[SCAN] ordered CdTe0.75S0.25 (#215): computed band gap = 0.87 eV
[r2SCAN] Na2CaO2 (#60): volume = 15.2 Å³/atom